DFT results

Task: estimate the r²SCAN+rVV10, from the optical spectrum result for Ho5TeS4 (R-3m).
Answer: plasma energy of the free electrons 4.21 eV

Q: What does r²SCAN, from the optical spectrum give for Li₅Sb₄Si (P4/m)?
A: The plasma energy of the free electrons is 7.12 eV.

Task: estimate the r²SCAN+rVV10, from the optical spectrum result for CaPdIn intermetallic (P6̄2m).
Answer: plasma energy of the free electrons 4.56 eV